Simulation summary

We ran DD-RSH-CAM on V_{O} in Sn₂(SO₄)₃ (space group P1̄) (2i site at (0.32, 0.39, 0.86)) (remark: From another starting structure this defect rearranged the whole cell, so a lower form exists, its energies are upper limits, and its levels may be wrong) and found that its (2+/0) charge transition level above the VBM is 1.66 eV and its (2+/0) charge transition level below the CBM is 4.75 eV.